Calculated properties

At the r2SCANh level, ordered inverse spinel Mg2TiO4 shows a calculated least direct gap of 4.94 eV, a density of 3.58 g/cm³ and an energy above competing phases of 5 meV/atom. Experiment gives it a density of 3.52 g/cm³ (tetragonal).
At the HSE06 level, ReNCl4 in I4 shows a calculated least direct gap of 2.09 eV.
At the HSEsol level, hexagonal KTaS3 in No. 186 shows a calculated least direct gap of 0.66 eV, a density of 4.21 g/cm³ and an energy above competing phases of 46 meV/atom.
According to GGA-PBEsol, tetragonal CsAgPo in No. 129 has a calculated least direct gap of 0.35 eV.
According to HSE06, rhombohedral ZnMnTi2O6 in No. 146 has a calculated least direct gap of 3.14 eV.
According to r²SCAN, tetragonal Ra2Fe2OS2F2 in No. 139 has a calculated least direct gap of 0.83 eV.
According to HSE06, K2NiF4-type Ba2ZrO4 has a calculated least direct gap of 4.79 eV.
At the HSE06 level, NaPbSbTe3 in Pmn21 shows a calculated least direct gap of 0.91 eV.
According to HSE06, tetragonal BeSeO4 in No. 82 has a calculated least direct gap of 6.91 eV.
According to HSE06, orthorhombic Rb2ZnCl4 in No. 62 has a calculated least direct gap of 5.98 eV.
At the r2SCAN+rVV10 level, rhombohedral GdCo(NH2)6 in No. 148 shows a calculated least direct gap of 2.45 eV.
According to HSE06, monoclinic PtO2 in No. 12 has a calculated least direct gap of 2.54 eV.
According to HSE06, rhombohedral KNa2Au3As2 in No. 166 has a calculated least direct gap of 0.76 eV.
According to HSE06, hexagonal NaSnN in No. 186 has a calculated least direct gap of 2.11 eV.
At the r²SCAN level, CsSr2TcO6 in I-4 shows a calculated least direct gap of 1.58 eV.
According to HSE06, tetragonal SrBe2N2 in No. 140 has a calculated least direct gap of 3.18 eV.